DFT results

When spinel Sn₃N₄ (Fd3̄m, #227) is calculated with r²SCAN shifted to the HSE06 gap, the long-wavelength index of refraction is 2.54, the electronic contribution to the dielectric constant is 6.44, the optical constant n at 589 nm is 2.75, the photon energy hν at the 1 per micron onset of direct absorption is 2.26 eV, the computed onset energy in excess of the band gap Eg is 0.62 eV and the photon energy hν at the 10 per micron onset of direct absorption is 3.25 eV. When K₂SbO₃F (I4mm, #107) is calculated with SevenNet-0 (machine-learned potential), the cell volume per atom is 15.8 Å^3/atom. We ran r²SCAN on Zr₁₀Zn₃Bi₃ (P6̄2m, #189) and found that its Bi quadrupolar coupling constant CQ (absolute value) is 230 MHz and its position of the highest-frequency peak in the bismuth NQR spectrum is 36.9 MHz. We ran HSE06 on LiCaPO₄ (P6₁, #169) and found that its computed band-gap energy is 7.21 eV. When Ti₁₂Ga₃Ge (Pmmm, #47) is calculated with r²SCAN (remark: the magnetic order is undecided), the maximum on-site magnetic moment is 0.65 μ_B, the net magnetization is 0.06 T and the magnitude of the spin polarization at the Fermi level is 14 %. We ran r²SCAN+D3(BJ) on Sr₂PdO₄ (Cmmm, #65) and found that its lowest Γ-point phonon frequency excluding acoustic modes (imaginary reported as negative) is 95.14 cm⁻¹. When Ir₇Al₃ (C2/m, #12) is calculated with LDA, the computed band-gap energy is 0.00 eV. When a (151) slab of Sc₂Pt₄Al₃ (Cmce, #64) is calculated with r²SCAN, the E_surf is 1.53 J m-2. We ran r²SCAN on sigma-Ta₂Al (+2.4% biaxial strain in the (110) plane) and found that its density of states within about 0.4 eV of the Fermi energy is 0.592 states/eV per atom, its strain energy per atom is 20.62 meV per atom and its mean in-plane stress σ∥ (positive = tensile) is 7.753 GPa. When Sr₂GeO₄ (I4/mmm, #139) (+2% biaxial strain in the (001) plane) is calculated with PBEsol (remark: without LO-TO splitting), the highest optical phonon frequency at Γ is 574 cm⁻¹. We ran r²SCAN on a HfGa₂ contact on AlN(0001̄) and found that its specific interface energy γi is 1.99 J m-2. We ran r²SCAN+rVV10 on Sr₈AuP₅ (I4̄, #82) and found that its energy above hull (E_hull) is 0.0 meV per atom, its energy of cohesion is 3.89 eV/atom, its density is 4.40 g/cm^3 and its formation energy per atom including spin-orbit coupling is -1.234 eV/atom. When an In_Cd center in ordered Cd₀.₂₅Zn₀.₇₅Te (P4̄3m, #215) is calculated with r²SCAN+rVV10 with HSE06 band edges (remark: further charges may be stable), the (1-/1+) thermodynamic transition level above the valence band edge is 1.94 eV and the (1-/1+) thermodynamic transition level below the conduction band edge is 0.10 eV. We ran r²SCANh on Ge2MoN4 (P-6m2) and found that its magnetization M is 0.00 μB/atom. When Cs₂P₂S₆ (Immm, #71) is calculated with r²SCAN+rVV10, the m*_DOS (electrons) is 2.8 m0, the conduction-band effective DOS at 300 K is 1.2e+20 per cm³, the spacing of the two lowest CBs is 0.65 eV, the hole effective mass mh* is 1.7 m0, the effective hole mass for density of states calculations is 3.8 m0 and the Nv at 300 K is 1.9e+20 per cm³. We ran r²SCAN on W2FeB2 (P4/mbm) and found that its elastic stiffness constant C11 is 506 GPa, its elastic stiffness constant C12 is 208 GPa, its elastic stiffness constant C13 is 220 GPa, its elastic stiffness constant C33 is 558 GPa, its elastic stiffness constant C44 is 258 GPa and its elastic stiffness constant C66 is 194 GPa.